Computed values

| Formula | Space group | Case | Method | Result |
|---|---|---|---|---|
| Cs4BaU3O12 | Im-3m | - | HSE06 | theoretical smallest valence-to-conduction band separation at the same k-point 3.64 eV |
| fluorite-type cobalt disilicide | #225 | at 4 gigapascals | PBEsol | electron-phonon coupling parameter 0.365; conduction-electron mean free path at room temperature 11.42 nm |
| tetragonal K4IrO4 | #87 | - | r2SCAN | density 4.19 g/cm^3; E_hull (compound itself excluded from the hull) -93 meV/atom; cohesive energy per atom 3.83 eV atom⁻¹ |
| orthorhombic Na6SeI | #38 | - | r²SCAN+rVV10, from the optical spectrum | ħω_p (Drude) 2.88 eV |
| orthorhombic cesium dibromoiodide | #62 | - | r²SCAN+rVV10 | pressure derivative of the average refractive index (dn/dP) 83.11 10⁻³ per GPa; maximum stress-optic constant C 102.1 per TPa; maximum M2 (longitudinal acoustic mode) 304.89 10⁻¹⁵ s³/kg; highest value of the Brillouin figure n⁷p²/(ρv) 2654.9 10⁻⁹ m² s/kg |
| monoclinic Sc2ThS4 | #10 | - | r2SCAN | density 4.77 g/cm^3; E_hull (compound itself excluded from the hull) 52 meV/atom; cohesive energy per atom 5.86 eV atom⁻¹; density of states at the Fermi energy 0.40 per eV per atom |
| RbCrCl3 | I4/mcm | transition: Curie | r²SCAN+U fit to orders | TC^MFA (total-energy mapping) 327 K; Curie-Weiss temperature from energy mapping 327 K; spin-wave bandwidth (total-energy mapping method) 88 meV; spin stiffness D (fit to magnetic orderings) 140 meV Å² |
| Ca2TiF6 | I4/mmm | - | r2SCAN | density 3.53 g/cm^3; cohesive energy per atom 5.46 eV atom⁻¹ |